Simulation summary

r²SCAN predicts that SrSnF4 [P4/nmm] has a volume per atom of 15.9 Å³/atom.
r²SCAN predicts that ErMoO4F [P21/c] has an Er 5d orbital occupancy per atom of 1.1, an occupied Er 5d band center relative to the valence band maximum of -3.04 eV, a Mo 4d orbital occupancy per atom of 3.4, an occupied Mo 4d band center relative to the valence band maximum of -3.69 eV, an O 2p orbital occupancy per atom of 4.7 and an occupied O 2p band center relative to the valence band maximum of -1.96 eV.
r²SCAN+rVV10 with HSE06 band edges predicts that 1L-MoTeSe/1L-PtTeSe (remark: this method failed a lab check: barrier for holes) has a VBM of the bottom layer relative to the top layer of 0.172 eV.
HSE predicts that Ca2HgO2Br2 [C2/m] has a calculated band gap E_g of 4.15 eV.
EAM (force field) predicts that Pt10CoNi [P2/m] (remark: not the ground state; without LO-TO splitting) has a top zone-centre optical mode of 200 cm^-1.
r²SCAN, from the elastic constants gives α-silver orthovanadate a polycrystalline longitudinal sound velocity of 3.75 km/s, a polycrystalline shear wave velocity v_s of 1.45 km/s and a Debye temperature θ_D calculated from elastic constants of 197 K.
GGA-PBEsol gives WIr5 [Cmmm] a DOS near E_F (about ±0.4 eV) of 0.659 states/eV per atom.
GW (G0W0@r²SCAN) gives chalcopyrite BeGeP2 (start: r²SCAN) a calculated band gap E_g of 1.80 eV.
r²SCAN+U predicts that Va_O^{0} in TaVO4 [I4_1md] (site 8b at 0 0.3 0.48, O-rich) has a total moment difference (final − initial) of 2 Bohr magnetons.
r²SCAN gives the 119Sn Mössbauer spectrum of Hf3Zr2Sn2 [C2/m] a Sn isomer shift relative to CaSnO3 or SnO2 of 1.55 mm/s, a quadrupolar splitting for Sn of 0.36 mm/s, a principal EFG component V_zz at the Sn site of -4.09 ×10²¹ V/m² and a tin electric field gradient (EFG) asymmetry parameter of 0.68.
r²SCAN gives scandium niobate (ScNbO4) [Pnc2] (at 600 K) a κ_L along a in a single 100 nm grain of 3.7 W/m·K, a b-axis lattice thermal conductivity of a single 100 nm grain of 3.5 W/m·K and a phonon thermal conductivity in the c direction inside one 100 nm grain of 2.8 W/m·K.
r²SCAN predicts that Sr2Pt2O7 [Fd-3m] has an ε′(633 nm) of 5.3 and an Im(ε) at 633 nm of 1.8.
OFR2 predicts that RuRhAu2 [I-4m2] has a DOS near E_F (about ±0.2 eV) of 1.416 states/eV per atom and a ⟨v_F⟩ of 2.255 10⁵ m/s.
r²SCAN predicts that SrMg2Ga2N4 [Cm] has an electron Fröhlich coupling constant of 0.935, an electron polaron binding energy of 53 meV and an electron-polaron mass m_pol of 0.26 m_e.
r²SCAN predicts that Tl2SnO3 [Pnma] has a bulk-to-shear modulus ratio of 1.87, a P-wave velocity V_P of 2.91 km/s, a transverse wave speed c_T of 1.63 km/s, a Debye velocity of 1.81 km/s, a T_Debye of 208 K and a minimum lattice thermal conductivity κ_min of 0.51 W/m·K.